Compound  Space group  System  Theory  Surface ionization energy [eV]
(010) C6CoK2N6Na surface  P2_1/c, monoclinic  top layer N, then CN and C, from the bulk band edges  r2SCAN meta-GGA  8.28